Within r2SCAN+rVV10, MgZrAl in P-62m is found to have an electronic DOS in a window of about ±0.4 eV centered on the Fermi energy of 0.520 states/eV per atom.

Within HSE, a substitutional aluminum impurity at the silicon site (Al_Si) in rhodium nickel silicide (Rh₄NiSi₂) in R-3m (substitution level 1/8) is found to have an electronic DOS in a window of about ±0.4 eV centered on the Fermi energy of 0.328 states/eV per atom and an electron spin polarization in an energy window around EF of -9.81 %.